First-principles data

PdPt2Cr (P4/mmm) was studied in HSE12 (remark: other calculations of this phase find no net moment), where its total magnetic moment equals 2.72 μB per formula unit.
Within DFT-LDA, Ni2CdMn (I4/mmm) is found to have a total magnetic moment of 0.00 μB per formula unit.
Within r2SCAN+U, Ca7Cu16NiO32 (P2) (remark: the magnetic order is undecided) is found to have a total magnetic moment of 2.00 μB per formula unit.
Zn2CuTi3 (P4/mmm) was studied in r2SCAN meta-GGA (remark: doubtful; other calculations of this phase find no net moment), where its total magnetic moment equals 2.76 μB per formula unit.
Within r2SCAN+rVV10, NiKP (P63/mmc) is found to have a total magnetic moment of 0.00 μB per formula unit.
Nb3Na3Se2S4 (P-62m) was studied in HSEsol, where its total magnetic moment equals 0.00 μB per formula unit.
Within r2SCAN meta-GGA, ZnRu2Te (Fm-3m) is found to have a total magnetic moment of 0.00 μB per formula unit.
Within r2SCAN meta-GGA, VRbI2O8 (P-1) is found to have a total magnetic moment of 0.00 μB per formula unit.
WTi2O7 (P21) was studied in r2SCAN+rVV10, where its total magnetic moment equals 0.00 μB per formula unit.
Within r2SCAN meta-GGA, Cr5Se6S2 (P-3m1) is found to have a total magnetic moment of 8.12 μB per formula unit.
Within r2SCAN+rVV10, LiGe3Te4 (Pm-3m) is found to have a total magnetic moment of 0.00 μB per formula unit.
Within r2SCAN meta-GGA, Ba24Sr7PrO32 (R3m) (remark: 4f moments left out) is found to have a total magnetic moment of 0.00 μB per formula unit.
Within r2SCAN meta-GGA, Th3SiC (Cmcm) is found to have a total magnetic moment of 0.00 μB per formula unit.
BaY3InSi2 (Pm) was studied in r2SCAN meta-GGA (remark: the magnetic order is undecided), where its total magnetic moment equals 0.59 μB per formula unit.
Within r2SCAN meta-GGA, Be2MgO3 (Cmc21) is found to have a total magnetic moment of 0.00 μB per formula unit.
Ba2LaAlO5 (I4/mcm) was studied in HSE06 hybrid DFT, where its total magnetic moment equals 0.00 μB per formula unit.